Calculated properties

Calculations on tetragonal FeHf₅Mn₄ (space group P4/mmm) with DFT (PBEsol) yield a cell volume V (Z = 1) of 150.9 Å³.

Calculations on tetragonal H₂Ra₂Te (space group I4/mmm) with hybrid DFT (HSE06) yield a unit cell volume (Z = 2) of 292.7 Å³.

Calculations on RuWO4N (space group P-1) with r²SCAN+rVV10 yield a cell volume of 325.6 Å³ and a number of atoms in the cell of 28.

Calculations on ZnGe2HfO5 (space group P3m1) with DFT-LDA yield a cell volume V (9 atoms) of 123.0 Å³.

With B3LYP, we obtain for hcp osmium a unit cell volume of 28.74 Å³, a number of atoms in the cell of 2 and a volume per atom of 14.37 Å³.

With HISS+SOC, we obtain for tetragonal CuPt₅Si (space group P4/mmm) a unit-cell volume (Z = 1) of 103.3 Å³.

With DFT (PBE), we obtain for zinc-blende ZnS (space group F-43m) a cell volume (Z = 4) of 161.3 Å³.

Calculations on tetragonal As₃Sc₄ (space group P4/nmm) with r²SCAN+rVV10 yield a unit cell volume (Z = 2) of 282.2 Å³ and a volume per atom of 20.16 Å³.

Calculations on rhombohedral H₂SZr (space group R3m) with DFT (r2SCAN) yield a cell volume (hexagonal axes, Z = 3) of 136.0 Å³.

With rVV10, we obtain for Ga2Se3 (space group C2/m) a volume of the unit cell (Z = 4) of 517.7 Å³.

Calculations on mullite-type Bi₂Fe₄O₉ with r²SCAN+U yield a unit cell volume (Z = 2) of 410.4 Å³ and a volume per atom of 13.68 Å³.

With SevenNet-0 (machine-learned potential), we obtain for MgCd2ZnSe4 (space group R3m) a cell volume (hexagonal axes) of 661.8 Å³, a number of atoms in the cell of 24 and a volume per atom of 27.57 Å³.